Simulation summary

When HfPd14Al (P4/mmm) is calculated with DFT (r2SCAN), the main component V$_{zz}$ of the EFG tensor at Hf is -3.68 ×10²¹ V/m², the hafnium electric field gradient (EFG) asymmetry parameter is 0.00, the modulus of the hafnium nuclear quadrupole coupling e²Qq/h is 299 MHz, the highest-frequency Hf NQR line is 64.2 MHz, the main component V$_{zz}$ of the EFG tensor at Al is -0.47 ×10²¹ V/m² and the aluminum electric field gradient (EFG) asymmetry parameter is 0.00.
When Rh4 Ti5 Zn1 (#123) is calculated with DFT (r2SCAN) (remark: elastically unstable), the elastic tensor component C$_{11}$ is 174 GPa, the elastic tensor component C$_{12}$ is 216 GPa, the elastic tensor component C$_{13}$ is 159 GPa, the elastic tensor component C$_{33}$ is 225 GPa, the elastic tensor component C$_{44}$ is 60.3 GPa and the elastic tensor component C$_{66}$ is 61.2 GPa.
We ran r²SCAN+rVV10 on S1 Sb5 Sr8 (#82) and found that its modulus of elasticity in shear is 17.9 GPa, its tensile modulus is 46.0 GPa, its Poisson's ratio is 0.28, its mass density is 4.69 g/cm³, its bulk modulus of elasticity is 35.2 GPa and its A$_U$ is 0.91.
When Cu7Ag (P4/mmm) is calculated with DFT (r2SCAN), the F$_{vib}$ including zero-point energy at 50 K is 29 meV atom⁻¹, the F$_{vib}$ including zero-point energy at 100 K is 26 meV atom⁻¹, the F$_{vib}$ including zero-point energy at 200 K is 7 meV atom⁻¹, the F$_{vib}$ including zero-point energy at 298 K is -23 meV atom⁻¹, the F$_{vib}$ including zero-point energy at 600 K is -157 meV atom⁻¹ and the F$_{vib}$ including zero-point energy at 1000 K is -396 meV atom⁻¹.
We ran r²SCAN+rVV10 with HSE06 band edges on a MoSTe/Bi$_2$Se$_3$ van der Waals heterostructure (remark: unreliable, as it has next to no gap) and found that its conduction-band offset (MoSTe minus Bi$_2$Se$_3$) is 1.77 eV.
When Cs3 Rb3 Se4 Te2 (#189) is calculated with r²SCAN+rVV10, the electron effective mass in the ab plane is 47 m₀ and the m$_e$* along c is 0.099 m₀.
We ran DFT (r2SCAN) on H4 Pr2 S1 (#166) and found that its ab-plane hole mass is 0.13 m₀ and its hole effective mass along [001] is 2.0 m₀.
When Ni5 Sn1 (#12) is calculated with DFT (r2SCAN), the elastic tensor component C$_{44}$ is 100 GPa, the elastic tensor component C$_{55}$ is 63.6 GPa, the elastic tensor component C$_{66}$ is 105 GPa, the elastic tensor component C$_{15}$ is 36.2 GPa, the elastic tensor component C$_{25}$ is -4.0 GPa and the elastic tensor component C$_{35}$ is -22.6 GPa.